First-principles data

* LaCo4Si3P9 [R3]: r2SCAN cell volume (hexagonal axes) 723.7 Å³, number of atoms in the cell 51
* Zr6CdGa [Pm-3]: TM volume of the unit cell 168.6 Å³, number of atoms in the cell 8, volume per atom 21.07 Å³
* InGa2P3 [Cmc21]: r2SCAN unit cell volume 527.1 Å³, number of atoms in the cell 24
* Al₅InSb₆ [No. 21]: PBEsol cell volume V (24 atoms) 723.3 Å³, volume per atom 30.14 Å³
* Pt₃Tm [No. 221]: r2SCAN volume of the unit cell (Z = 1) 66.72 Å³
* InBi₂Se₄Cl [No. 12]: r2SCAN (remark: doubtful: it relaxed to a cell whose proportions differ from the given one's by over 8%) cell volume V (16 atoms) 445.7 Å³, volume per atom 27.86 Å³
* SnAlGa₂Li₂ [No. 8]: PBEsol volume of the unit cell (Z = 4) 461.6 Å³
* Na3LiH4 [Pm-3m]: vdW-DF-cx unit cell volume 105.2 Å³, number of formula units Z 1
* ZnCo₂Fe [No. 225]: r2SCAN cell volume V (Z = 4) 182.2 Å³
* C₁₁H₁₆N₂O₅S [No. 2]: r2SCAN+rVV10 unit cell volume 629.3 Å³, number of atoms in the cell 70, volume per atom 8.990 Å³
* Pd₁₂ZrLa₃ [No. 123]: r2SCAN unit cell volume 285.9 Å³, number of atoms in the cell 16
* Al₅Rh₂Ti [No. 8]: PBEsol unit-cell volume (Z = 2) 235.7 Å³